First-principles data

We ran DFT-r2SCAN on Rh4Ge3Sb (Pm, no. 6) (remark: metallic, and in good metals electrons carry most of the heat) and found that its bulk-to-shear modulus ratio is 2.33, its longitudinal elastic wave velocity (vl) is 5.18 km s⁻¹, its shear sound velocity is 2.71 km s⁻¹, its average acoustic velocity is 3.03 km s⁻¹, its ΘD is 358 K and its minimum phonon thermal conductivity is 0.93 W/(m·K).
We ran TPSS on intermetallic SrMgAu2Sn (I-4m2, no. 119) (remark: doubtful: it includes the strain energy of another functional's geometry) and found that its formation enthalpy is -0.6 eV atom⁻¹.